Simulation summary

According to r2SCAN, NaSrYWO6 (space group F-43m, No. 216) has a unit cell volume (Z = 4) of 558.0 Å³.
At the r2SCAN level, Ba2Hg (space group P4/mmm, No. 123) shows a unit cell volume of 274.0 Å³ and a number of atoms in the cell of 6.
According to r2SCAN, LiHf2ZrRu2Ir3Al2Si (space group P3m1, No. 156) has a unit cell volume (12 atoms) of 181.7 Å³.
According to vdW-DF-C09, Bi2Te3-type indium(III) telluride (space group R-3m, No. 166) has a unit cell volume (hexagonal axes) of 454.1 Å³, a number of formula units Z of 3 and a volume per atom of 30.28 Å³.
At the r2SCAN level, ZrV4W (space group F-43m, No. 216) shows a unit cell volume (24 atoms) of 364.1 Å³.
According to r2SCAN, SrMg4Pt (space group Pmma, No. 51) has a unit cell volume of 297.2 Å³ and a number of atoms in the cell of 12.
At the PET-MAD-S 1.6 (machine-learned potential) level, Hf3PtCu2Zn3 (space group P-62m, No. 189) (remark: doubtful: it relaxed to a cell whose proportions differ from the given one's by over 8%) shows a unit cell volume of 145.6 Å³ and a number of formula units Z of 1.
At the PBEsol level, BaMgAsH (space group P3m1) shows a unit cell volume (4 atoms) of 85.88 Å³.
At the r2SCAN level, HgF (space group I4/mmm) shows a unit cell volume (8 atoms) of 147.8 Å³.
According to r2SCAN, In4AlP5 (space group I-4m2) has a unit cell volume of 491.4 Å³ and a number of formula units Z of 2.
According to PBE, TiHf2O6 (space group C222, No. 21) has a unit cell volume (Z = 2) of 412.3 Å³ and a volume per atom of 22.91 Å³.
At the HSE06 level, Ga2AlAs2Sb (space group P3m1, No. 156) shows a unit cell volume of 298.6 Å³, a number of formula units Z of 2 and a volume per atom of 24.88 Å³.